compound & symmetry & case & theory & result & experiment \\
\hline
monoclinic HfScTe$_{4}$ & P2/m & - & r2SCAN+rVV10 & E_above_hull 45 meV atom⁻¹; cohesive energy per atom 4.53 eV per atom; D(E$_{F}$) 0.34 per eV per atom; band-structure Sommerfeld coefficient γ$_{band}$ 4.80 mJ/(mol K²); volumetric mass density 6.68 g cm⁻³; formation energy with SOC -1.056 eV per atom & - \\
Ag2GeF6 & P21/c & - & r2SCAN & phonon entropy S$_{ph}$(50 K) 52.2 J/(mol K); phonon entropy S$_{ph}$(100 K) 112.5 J/(mol K); phonon entropy S$_{ph}$(200 K) 207.0 J/(mol K); phonon entropy S$_{ph}$(298 K) 277.2 J/(mol K); phonon entropy S$_{ph}$(600 K) 420.3 J/(mol K); phonon entropy S$_{ph}$(1000 K) 531.0 J/(mol K) & - \\
rhombohedral HoLiS$_{2}$ & R$\bar{3}$m & - & r2SCAN & phonon entropy S$_{ph}$(50 K) 11.2 J/(mol K); phonon entropy S$_{ph}$(100 K) 37.2 J/(mol K); phonon entropy S$_{ph}$(200 K) 86.8 J/(mol K); phonon entropy S$_{ph}$(298 K) 122.0 J/(mol K); phonon entropy S$_{ph}$(600 K) 188.8 J/(mol K); phonon entropy S$_{ph}$(1000 K) 239.2 J/(mol K) & - \\
tetragonal PdRhLaSbAs & P4/nmm & - & r2SCAN & E_above_hull 0.0 meV atom⁻¹; cohesive energy per atom 4.85 eV per atom; D(E$_{F}$) 0.39 per eV per atom; band-structure Sommerfeld coefficient γ$_{band}$ 4.60 mJ/(mol K²); volumetric mass density 8.74 g cm⁻³; formation energy with SOC -1.066 eV per atom & - \\
trigonal Mn$_{2}$PS$_{6}$ & P$\bar{3}$1m & - & r2SCAN+rVV10 & constant-volume heat capacity at 50 K 21.6 J/(mol K); constant-volume heat capacity at 100 K 81.0 J/(mol K); constant-volume heat capacity at 200 K 163.8 J/(mol K); constant-volume heat capacity at 298 K 193.5 J/(mol K); constant-volume heat capacity at 600 K 216.0 J/(mol K); constant-volume heat capacity at 1000 K 221.4 J/(mol K) & - \\
monoclinic bismuth nickel manganese oxide (Bi2NiMnO6) & C2/c & - & r2SCAN+U & phonon entropy S$_{ph}$(50 K) 22 J/(mol K); phonon entropy S$_{ph}$(100 K) 65 J/(mol K); phonon entropy S$_{ph}$(200 K) 152 J/(mol K); phonon entropy S$_{ph}$(298 K) 225 J/(mol K); phonon entropy S$_{ph}$(600 K) 379 J/(mol K); phonon entropy S$_{ph}$(1000 K) 502 J/(mol K) & - \\
monoclinic In$_{4}$Ag$_{2}$Zr$_{3}$ & C2/m & - & r2SCAN & E_above_hull 63 meV atom⁻¹; cohesive energy per atom 3.87 eV per atom; D(E$_{F}$) 0.41 per eV per atom; band-structure Sommerfeld coefficient γ$_{band}$ 8.73 mJ/(mol K²); volumetric mass density 8.30 g cm⁻³ & - \\
monoclinic SnRhCa$_{2}$Ge & C2/m & - & r2SCAN & E_above_hull 59 meV atom⁻¹; cohesive energy per atom 4.10 eV per atom; D(E$_{F}$) 0.53 per eV per atom; band-structure Sommerfeld coefficient γ$_{band}$ 6.25 mJ/(mol K²); volumetric mass density 5.31 g cm⁻³; formation energy with SOC -0.753 eV per atom & - \\
Y6Pd5Pt & Cmmm & - & r2SCAN & E_above_hull 39 meV atom⁻¹; cohesive energy per atom 5.20 eV per atom; D(E$_{F}$) 0.58 per eV per atom; band-structure Sommerfeld coefficient γ$_{band}$ 16.4 mJ/(mol K²); volumetric mass density 8.17 g cm⁻³; formation energy with SOC -0.954 eV per atom & - \\
orthorhombic BeCoZr & Cmcm & - & r2SCAN, harmonic, at constant volume & r²SCAN-calculated harmonic lattice heat capacity C$_{v}$ at 298 K 65.1 J/(mol K) & - \\
orthorhombic CdAg$_{2}$GeS$_{4}$ & Pna2$_{1}$ & - & r2SCAN & phonon entropy S$_{ph}$(50 K) 59.2 J/(mol K); phonon entropy S$_{ph}$(100 K) 124.8 J/(mol K); phonon entropy S$_{ph}$(200 K) 225.6 J/(mol K); phonon entropy S$_{ph}$(298 K) 296.0 J/(mol K); phonon entropy S$_{ph}$(600 K) 428.8 J/(mol K); phonon entropy S$_{ph}$(1000 K) 529.6 J/(mol K) & - \\
orthorhombic LiSiON & Pca2$_{1}$ & - & r2SCAN & phonon entropy S$_{ph}$(50 K) 0.8 J/(mol K); phonon entropy S$_{ph}$(100 K) 5.6 J/(mol K); phonon entropy S$_{ph}$(200 K) 24.8 J/(mol K); phonon entropy S$_{ph}$(298 K) 45.2 J/(mol K); phonon entropy S$_{ph}$(600 K) 97.2 J/(mol K); phonon entropy S$_{ph}$(1000 K) 143.6 J/(mol K) & - \\
BaCl2·H2O & Pnma & - & r2SCAN & phonon entropy S$_{ph}$(50 K) 24.0 J/(mol K); phonon entropy S$_{ph}$(100 K) 64.2 J/(mol K); phonon entropy S$_{ph}$(200 K) 126.0 J/(mol K); phonon entropy S$_{ph}$(298 K) 169.2 J/(mol K); phonon entropy S$_{ph}$(600 K) 252.6 J/(mol K); phonon entropy S$_{ph}$(1000 K) 317.4 J/(mol K) & standard entropy = 170 J/(mol K) for BaCl2(H2O) (298.15 K) \\
tetragonal NiSr$_{2}$O$_{3}$Cl & P4/nmm & (100) surface, 3.8 Å slab & PBEsol+DMFT & Sommerfeld coefficient 40.334 mJ/(mol K²) & - \\
monoclinic Ru$_{5}$CoNb$_{6}$ & C2/m & - & r2SCAN & E_above_hull 59 meV atom⁻¹; cohesive energy per atom 6.45 eV per atom; D(E$_{F}$) 0.87 per eV per atom; band-structure Sommerfeld coefficient γ$_{band}$ 24.6 mJ/(mol K²); volumetric mass density 9.97 g cm⁻³ & - \\
ScCu4Ga2 & R-3m & - & r2SCAN & E_above_hull 74 meV atom⁻¹; cohesive energy per atom 3.84 eV per atom; D(E$_{F}$) 0.52 per eV per atom; band-structure Sommerfeld coefficient γ$_{band}$ 8.47 mJ/(mol K²); volumetric mass density 7.23 g cm⁻³ & - \\
tetragonal Al$_{3}$Ni$_{2}$Nb & P4/mmm & - & r2SCAN & E_above_hull 42 meV atom⁻¹; cohesive energy per atom 5.00 eV per atom; D(E$_{F}$) 0.37 per eV per atom; band-structure Sommerfeld coefficient γ$_{band}$ 5.28 mJ/(mol K²); volumetric mass density 6.05 g cm⁻³ & - \\
orthorhombic InTi$_{3}$ & Pmmn & (001) surface, 10.5 Å slab & PBEsol+DMFT & Sommerfeld coefficient 12.352 mJ/(mol K²) & - \\
orthorhombic MnAg$_{2}$Br$_{6}$ & Pnnm & - & r2SCAN+U+rVV10 & E_above_hull 38 meV atom⁻¹; D(E$_{F}$) 0.61 per eV per atom; band-structure Sommerfeld coefficient γ$_{band}$ 12.87 mJ/(mol K²); volumetric mass density 5.21 g cm⁻³ & - \\
NiAs-type barium monoxide (BaO) & P6$_{3}$/mmc & - & r2SCAN & softest optical mode frequency at q = 0 (negative if unstable) 79.46 cm⁻¹; average linear CTE at 300 K 15.08 ppm/K; basal-plane linear expansion coefficient α$_{⊥}$ at 300 K 15.63 ppm/K; linear expansion coefficient α$_{∥c}$ at 300 K 13.97 ppm/K; average Grüneisen parameter at 300 K 1.804; heat capacity C$_{p}$ at 300 K 47.50 J/(mol K) & BaO (Fm-3m): linear thermal expansion coefficient = 17.8 10⁻⁶/K (mean), linear thermal expansion coefficient = 12.8 10⁻⁶/K, Grüneisen parameter = 1.56, heat capacity = 47.78 J/(mol K); BaO (NaCl type, Fm-3m): linear thermal expansion coefficient = 12.8 10⁻⁶/K (mean coefficient on heating, labelled alpha-1000) \\
tetragonal SrTe$_{2}$ & I4/mcm & - & r2SCAN+rVV10 & constant-volume heat capacity at 50 K 42.3 J/(mol K); constant-volume heat capacity at 100 K 63.0 J/(mol K); constant-volume heat capacity at 200 K 71.4 J/(mol K); constant-volume heat capacity at 298 K 73.2 J/(mol K); constant-volume heat capacity at 600 K 74.4 J/(mol K); constant-volume heat capacity at 1000 K 74.7 J/(mol K) & - \\
monoclinic AgBrCl & Cm & - & r2SCAN+rVV10 & E_above_hull 31 meV atom⁻¹; cohesive energy per atom 2.42 eV per atom; D(E$_{F}$) 0.23 per eV per atom; band-structure Sommerfeld coefficient γ$_{band}$ 1.59 mJ/(mol K²); volumetric mass density 4.84 g cm⁻³ & - \\
rhombohedral Pt$_{2}$Ag$_{3}$Ti$_{3}$ & R$\bar{3}$m & - & PBEsol+DMFT & Sommerfeld coefficient 32.752 mJ/(mol K²) & - \\
Zr6Ga3C2N & C2/m & - & r2SCAN & E_above_hull 71 meV atom⁻¹; cohesive energy per atom 6.20 eV per atom; D(E$_{F}$) 0.22 per eV per atom; band-structure Sommerfeld coefficient γ$_{band}$ 6.4 mJ/(mol K²); volumetric mass density 6.63 g cm⁻³ & - \\